DFT (r2SCAN) predicts that KZn4Sb3O12 [R3] has a volume of the conventional unit cell (hexagonal axes, Z = 3) of 751.2 Å³.
DFT (r2SCAN) gives SrErNpO6 [P-31c] a cell volume of 288.2 Å³ and a number of formula units Z of 2.
optB88-vdW predicts that SbF5 [P6_3/mmc] has a unit cell volume of 179.0 Å³ and a number of atoms in the cell of 12.
hybrid DFT (HSE06) predicts that Zn5Al18O32 [R3m] has a unit cell volume (hexagonal axes, 165 atoms) of 1549 Å³.
DFT (PBEsol) gives Au2GaAl2 [Cmc2_1] a cell volume V (Z = 4) of 347.8 Å³.
DFT (PBE) predicts that Ta2O5 [Cmmm] has a conventional cell volume (14 atoms) of 193.6 Å³.
DFT (r2SCAN) predicts that Zr2In2Pb5C [R-3m] has a volume of the conventional unit cell (hexagonal axes) of 753.6 Å³ and a number of formula units Z of 3.
DFT (r2SCAN) gives Eu2PdZn [Pmc21] a volume of the conventional unit cell (Z = 2) of 210.4 Å³.
r2SCAN+D4 gives BeTe [P4_2/mnm] a cell volume V (8 atoms) of 187.7 Å³.
DFT (r2SCAN) predicts that Fe6SiB [P2_1/m] has a unit cell volume of 177.3 Å³ and a number of atoms in the cell of 16.
DFT (PBE) gives BaCaHf2O6 [P4/mmm] a cell volume of 143.1 Å³ and a number of atoms in the cell of 10.
DFT (PBEsol) gives MgAu5 [P-62m] a unit cell volume (6 atoms) of 101.7 Å³ and a volume per atom of 16.96 Å³.
SevenNet-0+D3(BJ) (machine-learned potential) predicts that Ge3Ga3Sb3SeS2 [P31m] has a volume of the conventional unit cell of 297.7 Å³, a number of formula units Z of 1 and a volume per atom of 24.81 Å³.
DFT (PBE) gives SrSn2Se4 [Fdd2] a unit cell volume (224 atoms) of 7004 Å³.
PET-OMat-S (machine-learned potential) predicts that Sc3Al2N5 [R-3m] has a unit-cell volume (hexagonal axes, 30 atoms) of 308.8 Å³ and a volume per atom of 10.29 Å³.
DFT (r2SCAN) predicts that Na3CrH6 [C2/m] has a unit cell volume of 222.2 Å³, a number of formula units Z of 2 and a volume per atom of 11.11 Å³.